Crystal; Symmetry; Functional; Result
Mg2SbN; R-3m; HSE06; theoretical band gap with spin-orbit coupling 0.00 eV
perovskite NaSbO3; Pnma; r²SCAN; "highest phonon frequency 825 cm-1; highest longitudinal phonon frequency at gamma 825 cm-1; mean phonon frequency 356 cm-1; Debye temperature of the mean phonon frequency 683 K; widest phonon gap 85 cm-1; zero point energy 66.2 meV/atom"